Computed values

Rb3TlRe4Te10 (R3)
functional: HSE06 hybrid DFT
calculated energy gap: 1.68 eV

GaZnMn2 (P4/mmm)
functional: r2SCAN meta-GGA
elastic stiffness constant C11: 160 GPa
elastic stiffness constant C12: 35.3 GPa
elastic stiffness constant C13: 75.5 GPa
elastic stiffness constant C33: 120 GPa
elastic stiffness constant C44: 84.8 GPa
elastic stiffness constant C66: 66.9 GPa

half-Heusler ScAuSn (F-43m), at 2 GPa
functional: DFT (PBEsol)
remark: doubtful: the gap is so narrow that the bands may be crossed or inverted
calculated energy gap: 0.14 eV

Ni8ZrMg3 (R3m)
functional: r2SCAN meta-GGA
mean atoms-in-molecules (AIM) basin volume for Mg: 5.6 Å3
mean atoms-in-molecules (AIM) basin volume for Zr: 14.1 Å3
mean atoms-in-molecules (AIM) basin volume for Ni: 15.6 Å3

SrO2 (Immm)
functional: BEEF-vdW
structural energy difference relative to the C2/c form: 12.26 meV/atom

Al5Ni3PtCo (I4mm), +1.5% biaxial strain in the (001) plane
functional: r2SCAN meta-GGA
calculated energy gap: 0.00 eV

PbGe14Si (P3m1), at 2 GPa
functional: HSE06 hybrid DFT
calculated energy gap: 0.00 eV

IrMoNbZr (F-43m)
functional: r2SCAN meta-GGA
density of states at the Fermi level: 0.32 per eV per atom

CrCdRbF6 (Imma)
functional: r2SCAN+U
distance to the convex hull: 16 meV/atom
crystal density: 4.34 g/cm^3

CdCu2GeTeSe3 (110) surface (Cm), terminated by half a plane of Te over Cd, from the bulk band edges
functional: HSE06 hybrid DFT
CBM depth below vacuum: 4.18 eV

CuRhNi2 (I4/mmm)
functional: r2SCAN meta-GGA
mean Bader charge on nickel atoms: 0.10 e
mean Bader charge on rhodium atoms: -0.31 e
mean Bader charge on copper atoms: 0.11 e

RuSi3 (P-1)
functional: r2SCAN meta-GGA
crystal density: 4.69 g/cm^3
decomposition energy (negative if stable): 111 meV/atom
cohesive energy E_c: 5.39 eV/atom
DOS at E_F: 0.11 per eV per atom

Sn3S2Te4 (P3m1)
functional: r2SCAN+D3(BJ)
cell volume per atom: 29.2 Å3/atom

RhIrSrB2 (F222), 1 + 1 superlattice
functional: PBEsol+DMFT
maximum dynamically screened moment of a d shell in the paramagnetic state: 0.000 μ_B
maximum instantaneous local moment of a d shell: 1.198 μ_B
quasiparticle mass renormalization: 1.020

Al3Rh4Hf (10-11) surface (R-3m), terminated by Al over Rh and Al
functional: r2SCAN meta-GGA
work function Φ: 4.25 eV

Ru2FeSc3 (P4/mmm)
functional: r2SCAN meta-GGA
cell volume per atom: 16.6 Å3/atom

Sn2PdLa (100) surface (Cmcm), 9.0 Å film
functional: DFT (PBEsol)
work function Φ: 3.74 eV

AgZnPS4 (Pna21)
functional: r2SCAN meta-GGA
distance to the convex hull: 0.0 meV/atom
cohesive energy E_c: 3.26 eV/atom
crystal density: 3.77 g/cm^3
observed: density = 3.829 g/cm³ (orthorhombic, calculated from X-ray cell)

Hf3YN4 (P6_3/mmc)
functional: r2SCAN meta-GGA
crystal density: 11.57 g/cm^3
decomposition energy (negative if stable): 39 meV/atom
cohesive energy E_c: 7.25 eV/atom
DOS at E_F: 0.28 per eV per atom

PtRhCr (I4mm)
functional: r2SCAN meta-GGA
N(E_F) including spin-orbit coupling: 0.62 per eV per atom
SOC-corrected cohesive energy: 4.91 eV/atom

NbRh2Zn (P4/mmm)
functional: DFT (PBEsol)
enthalpy of formation: -0.45 eV/atom

RbKAu2S2 (Amm2)
functional: HSE06 hybrid DFT
calculated energy gap: 2.91 eV

Ce5CmN6 (C2/m)
functional: r2SCAN meta-GGA
minimum Ce–N interatomic distance: 2.53 Å
closest curium–nitrogen separation: 2.54 Å

Rh2CaB2 (Fddd)
functional: HSE06 + spin-orbit coupling
undoped electrical conductivity over relaxation time along the c axis at 300 K: 60 ×10¹⁸ per Ω m s
undoped electrical conductivity over relaxation time along the c axis at 600 K: 64 ×10¹⁸ per Ω m s
undoped electrical conductivity over relaxation time along the c axis at 900 K: 72 ×10¹⁸ per Ω m s

ScGa2AlN4 (P-4m2), -3% biaxial strain in the (110) plane
functional: DFT (PBEsol)
cell volume per atom: 11.5 Å3/atom

PuCe2O4Te (P4/mmm)
functional: HSE06 hybrid DFT
max. abs. magnetic moment per Pu atom (within atomic spheres): 3.78 μ_B
max. abs. magnetic moment per Ce atom (within atomic spheres): 0.90 μ_B

Ga3Al2AsBi4 (Imm2), on the lattice of Ga3Al2AsSb4
functional: DFT (PBEsol)
D(E) averaged from about 0.2 eV below to about 0.2 eV above E_F: 0.045 states/eV per atom

RuTlCs2F6 (Fm-3m)
functional: r2SCAN shifted to the HSE06 gap
coefficient of direct absorption for 589 nm light: 0.00 per μm
η_max of an ideal 0.5 μm thick solar cell (direct transitions only): 0.4 %

FeOF (P41212)
functional: r2SCAN+U
V_zz at the F nucleus: -7.79 ×10²¹ V/m²
F quadrupolar asymmetry parameter η_Q: 0.21

Ta2LiNaS4 (P-3m1), -1.5% biaxial strain in the (0001) plane
functional: DFT (PBEsol)
remark: without LO-TO splitting
highest optical phonon frequency at Γ: 442 1/cm

PuIn2YSe4 (P2/m)
functional: r2SCAN+rVV10
conduction-band effective mass: 20.00 m0

KTlCdF4 (I4mm)
functional: r2SCAN shifted to the HSE06 gap
long-wavelength limit of the optical refractive index n_∞: 1.64
electronic part of the relative permittivity (ε_el): 2.70
real refractive index (589 nm): 1.67
birefringence Δn at long wavelengths: 0.012
birefringence at 589 nm: 0.010
Abbe number V_d: 34